[r2SCAN+rVV10] RbTl2CdCl5 (Immm): ΔH_f = -1.51 eV/atom